Simulation summary

LDA gives PbInSb (space group P6₃mc) (remark: doubtful) a density of states within about 0.2 eV of the Fermi energy of 0.371 states/eV per atom.